PBEsol gives ZrTiS4 (Imma) an enthalpy of mixing ΔH_mix from the Fd-3m end members TiS2 and ZrS2 of 14.00 meV/atom.